DFT results

Meep, on r²SCAN+rVV10 with the gap of HSE06 predicts that Li2ScZrSb8O15N (No. 5) has a wire-grid PER at 193 nm of 50.4 dB.

Meep, on r²SCAN predicts that cubic InN has a wire-grid PER at 193 nm of 34.1 dB and a transmittance of the wire-grid polariser at a wavelength of 193 nm of 28 %.

Meep, on r²SCAN+rVV10 predicts that Sc3N2S (No. 194) has a wire-grid PER at 193 nm of 32.4 dB and a transmittance of the wire-grid polariser at a wavelength of 193 nm of 26 %.

Meep, on r²SCAN gives Y2AsBr2 (R-3m) (gap: HSE06, wavelength: 193, period: 100, width: 30, height: 150) a wire-grid PER at 193 nm of 40.7 dB and a transmittance of the wire-grid polariser at a wavelength of 193 nm of 26 %.

Meep, on r²SCAN with the gap of HSE06 gives Nd2Ti2O7 (P21) a wire-grid PER at 193 nm of 40.5 dB and a transmittance of the wire-grid polariser at a wavelength of 193 nm of 26 %.